When Rb2USe2Br2 [I4/mmm] is calculated with r2SCAN+rVV10, the magnetization M is 0.0 Bohr magnetons per atom.

We ran r2SCAN+U on CoScAlO4 [P2/m] and found that its computed bandgap energy is 3.5 eV.